Calculated properties

Ba1 I6 K2 Sr1 (space group R3, rhombohedral); r2SCAN; cell volume V (hexagonal axes, 30 atoms): 1519 Å³
Au3 Cu3 In5 Pd1 (space group P3m1, trigonal); PBEsol; cell volume: 231.3 Å³; number of atoms in the cell: 12
Si5Ge3 (space group P-43m); PBE; volume of the unit cell: 173.0 Å³; number of formula units Z: 1
Br2 Cl1 La1 (space group Cmcm, orthorhombic); HSE06; conventional cell volume (Z = 4): 541.8 Å³